Simulation summary

[r2SCAN+rVV10] La₄BiTeS₂ in Imma: states at the Fermi level per eV per atom of its element (La 5d) = 0.72, states at the Fermi level per eV per atom of its element (La 4f) = 0.15, states at the Fermi level per eV per atom of its element (Bi 6s) = 0.002, states at the Fermi level per eV per atom of its element (Bi 6p) = 0.16, states at the Fermi level per eV per atom of its element (Te 5s) = 0.002, states at the Fermi level per eV per atom of its element (Te 5p) = 0.090
[r2SCAN meta-GGA] Sr₂AgIn₂ in C2/m: states at the Fermi level per eV per atom of its element (Sr 4d) = 0.48, states at the Fermi level per eV per atom of its element (Ag 4d) = 0.053, states at the Fermi level per eV per atom of its element (In 5s) = 0.028, states at the Fermi level per eV per atom of its element (In 5p) = 0.76
[r2SCAN+rVV10] tetradymite-type Hf₂PTe₂: states at the Fermi level per eV per atom of its element (Hf 5d) = 0.46, states at the Fermi level per eV per atom of its element (P 3p) = 0.075, states at the Fermi level per eV per atom of its element (Te 5s) = 0.006, states at the Fermi level per eV per atom of its element (Te 5p) = 0.18
[r2SCAN meta-GGA] Ca₂ZrTiAs₄ in P2/m: states at the Fermi level per eV per atom of its element (Ca 3d) = 0.094, states at the Fermi level per eV per atom of its element (Zr 4d) = 0.23, states at the Fermi level per eV per atom of its element (Ti 3d) = 0.40, states at the Fermi level per eV per atom of its element (As 4s) = 0.001, states at the Fermi level per eV per atom of its element (As 4p) = 0.12